Calculated properties

ScSi4TiZr4 (#83) by r²SCAN => unit cell volume (10 atoms) 182.4 Å³
thallium manganese chloride (TlMnCl3) (#167) by r²SCAN+U => volume of the conventional unit cell (hexagonal axes) 759.0 Å³, number of atoms in the cell 30